Calculated properties

Task: estimate the DFT (r2SCAN) result for the 197Au Mössbauer spectrum of AuRh2S4 [Fd-3m].
Answer: Au Mössbauer ΔE_Q 0.00 mm/s